Computed values

| Compound | Symmetry | Theory | Remark | Highest Γ-point phonon frequency [1/cm] |
|---|---|---|---|---|
| rhombohedral Ba₂PtCu | R3m | SevenNet-0 (machine-learned potential) | without LO-TO splitting | 155 |